First-principles data

Crystal, Symmetry, Method, E_CNL − EV [eV]
BiIn₄Sb₃O₁₆, "P1̄, triclinic", an estimate of the branch point (r2SCAN), 2.68